Calculated properties

With r2SCAN+rVV10, we obtain for NiAl(111) (Pm3̄m)/Al₂O₃(0001) (R3̄c) a shortest film–substrate distance of 1.81 Å and an interfacial dipole energy of 1.40 eV.
With r2SCAN+rVV10, we obtain for Co₂Si(100) (Pnma)/C(100) (Fd3̄m) a shortest film–substrate distance of 1.89 Å and an interfacial dipole energy of -1.36 eV.